DFT results

PET-OMAD-S (machine-learned potential) gives PtPd2 (I4/mmm) a lowest optical phonon at the zone centre (negative if imaginary) of 118.5 cm⁻¹, a mean linear thermal expansion coefficient at 300 K of 12.27 10⁻⁶/K, a mean Grüneisen parameter at 300 K of 3.054, a heat capacity at constant pressure at 300 K of 74.16 J/(mol K) and an entropy at 298.15 K of 110.34 J/(mol K).